Computed values

SrMg5P4 (P-3m1) by r2SCAN -> DOS effective mass m_d* of the conduction band 1.7 m_e, N_C (300 K) 5.4e+19 cm^-3, energy difference between the first and second conduction bands 0.44 eV, hole effective mass m_p* 0.48 m_e, m_dh* 0.67 m_e, N_v at 300 K 1.4e+19 cm^-3
Al5Zn (Pmma) by PBEsol -> DOS within ~0.4 eV of E_F 0.380 states/eV per atom
TiRu2Ni3Al4 (P4mm) by PBEsol -> enthalpy of formation -0.7 eV/atom
Ac3OsBr3 (P21/m) by r²SCAN+rVV10 -> mean Bader charge on actinium atoms 1.61 e, mean Bader charge on osmium atoms -2.42 e, mean Bader charge on bromine atoms -0.81 e
ScZrTi2Bi2 (I4mm) by r2SCAN -> nearest-neighbour Ti–Ti distance 2.91 Å, nearest-neighbour Ti–Bi distance 2.94 Å, nearest-neighbour Zr–Bi distance 2.97 Å, nearest-neighbour Sc–Bi distance 2.98 Å
Sr2Sn(Se4)(OH)6·6H2O (P-1), electron carriers by HSE06+SOC -> 300 K Seebeck coefficient when doped to 1e+18 carriers per cubic centimeter -510 μV K⁻¹, 300 K Seebeck coefficient when doped to 1e+19 carriers per cubic centimeter -312 μV K⁻¹, 300 K Seebeck coefficient when doped to 1e+20 carriers per cubic centimeter -121 μV K⁻¹, 300 K Seebeck coefficient when doped to 1e+21 carriers per cubic centimeter -17 μV K⁻¹
SrCu2P4 (Fddd) by r2SCAN -> plasma energy ħω_p 1.49 eV, r.m.s. Fermi speed 3.57 ×10⁵ m/s, resistivity–mean free path product (ρλ) 86.9 ×10⁻¹⁶ Ω m², smallest principal plasma frequency 1.34 eV, maximum plasma frequency 1.63 eV, ρ × λ (best axis) 80.2 ×10⁻¹⁶ Ω m²
Ti3ZnC2 MAX phase by r2SCAN -> ρ_calc 5.14 g/cm³, energy relative to competing phases 31 meV/atom, cohesive energy per atom 5.90 eV/atom, DOS at E_F 0.33 per eV per atom
U2Re3Si5 (P4/mnc) by r2SCAN -> electronic density of states at the Fermi level N(E_F) 0.63 per eV per atom
Mg6STe5 (P3m1) by PBEsol -> transverse wave speed c_T in a polycrystalline solid 1.801 km s⁻¹, elastic-constant Debye temperature T_D 191.3 K
non-crystalline silicon-carbon (22 at.% Si and 78 at.% C, 2.014 g/cc) by r²SCAN+rVV10 (remark: a learned potential made the glass; this method failed its lab check; its conductivities tend to be low) -> harmonic Allen-Feldman heat conductivity at 300 K 1.03 W/m-K, thermal diffusivity α at 300 K 0.641 mm²/s
SrZnAs2O7 (P21/c) by r2SCAN -> m_e* 0.45 m_e